First-principles data

| Formula | Space group | Method | Remark | Result |
|---|---|---|---|---|
| NbPdGe | P63/mmc | mBEEF | - | volume of the unit cell (6 atoms) 92.52 Å³ |
| yttrium orthochromite | R-3c | PET-OMat-S (machine-learned potential) | not the ground state | volume of the unit cell (hexagonal axes, 30 atoms) 342.1 Å³; volume per atom 11.40 Å³ |
| Mg2SnGeN4 | Pmn21 | PET-OMat-S (machine-learned potential) | - | unit cell volume 210.0 Å³; number of formula units Z 2 |
| BaSrCa2O2Te2 | P3m1 | r2SCAN+D4 | - | unit cell volume (8 atoms) 234.6 Å³ |
| Ag2Co3 | R-3m | MACE-MPA-0 (machine-learned potential) | - | conventional cell volume (hexagonal axes) 208.4 Å³; number of formula units Z 3 |
| Y6PtTe5 | P-3m1 | r2SCAN+D4 | - | unit-cell volume (12 atoms) 341.0 Å³ |
| CsRbF2 | P4/mmm | BEEF-vdW | - | volume of the unit cell 110.1 Å³; number of formula units Z 1 |
| PtSnO2 | R-3m | PET-OMat-S (machine-learned potential) | - | cell volume (hexagonal axes, 12 atoms) 181.6 Å³ |
| LiGaF4 | Cmmm | r2SCAN | - | unit-cell volume (12 atoms) 124.8 Å³ |
| NaPr2OsO6 | P21/c | r2SCAN | - | unit cell volume 264.6 Å³; number of formula units Z 2 |
| ordered Mg0.125Cd0.125Zn0.75O | Cm | PBEsol | - | unit cell volume 392.6 Å³; number of atoms in the cell 32 |
| SnMoN | P-1 | r2SCAN+rVV10 | - | volume of the conventional unit cell (Z = 16) 766.1 Å³; volume per atom 15.96 Å³ |
| CsKLiCuTe2 | P-4m2 | HSE06+D3 | - | conventional cell volume 337.0 Å³; number of atoms in the cell 12 |
| Y3Ga2SnGe | Cm | r2SCAN | - | volume of the unit cell (Z = 2) 327.9 Å³ |
| La6YCd | P-6 | r2SCAN | - | volume of the conventional unit cell (Z = 1) 277.4 Å³; volume per atom 34.67 Å³ |
| zinc gallium oxide spinel | - | r2SCAN | - | unit cell volume 577.4 Å³; number of atoms in the cell 56 |
| Li2PbGeS4 | I-42m | PBE0 | - | cell volume 333.2 Å³; number of formula units Z 2 |
| Ba2TiSnO6 | P4/mmm | PBEsol | - | cell volume 133.3 Å³; number of formula units Z 1; volume per atom 13.33 Å³ |
| GaAl11 | Amm2 | PET-MAD-S 1.6 (machine-learned potential) | - | cell volume (Z = 2) 385.2 Å³; volume per atom 16.05 Å³ |
| NaHgSe | C2/m | HSE06 | - | cell volume V (Z = 4) 369.6 Å³ |
| SrNiBr6 | R-3 | PET-OMAD-S (machine-learned potential) | - | unit cell volume (hexagonal axes) 662.5 Å³; number of atoms in the cell 24 |
| TaNb3Co12 | Pmm2 | r2SCAN | - | volume of the unit cell 187.7 Å³; number of formula units Z 1; volume per atom 11.73 Å³ |
| NbZn2Al | P42/mmc | r2SCAN | - | unit-cell volume 120.4 Å³; number of atoms in the cell 8; volume per atom 15.05 Å³ |
| ScInAlN3 | I4mm | PBEsol | - | unit cell volume (Z = 2) 130.6 Å³; volume per atom 10.88 Å³ |
| MnNiCu14 | Amm2 | r2SCAN | - | conventional cell volume 370.2 Å³; number of atoms in the cell 32 |
| SrCaMgTeO6 | Cm | PBEsol | - | unit cell volume 241.6 Å³; number of formula units Z 2 |
| Pd4AuSn | C2/m | HSEsol | - | cell volume V 186.7 Å³; number of atoms in the cell 12; volume per atom 15.56 Å³ |
| Ba2HgS3 | Pnma | r2SCAN | - | volume of the conventional unit cell (24 atoms) 683.5 Å³ |
| SrMnOS | Cmc21 | r2SCAN | - | volume of the unit cell (Z = 4) 322.1 Å³ |
| ScInS2 | R3m | PBEsol | - | unit-cell volume (hexagonal axes, Z = 3) 259.2 Å³; volume per atom 21.60 Å³ |
| vacancy-ordered double perovskite Cs2SnBr6 | Fm-3m | PET-OMat-S (machine-learned potential) | - | unit cell volume 1434 Å³; number of formula units Z 4 |
| Mn2O(PO4) | C2/c | r2SCAN | - | unit-cell volume (32 atoms) 366.1 Å³; volume per atom 11.44 Å³ |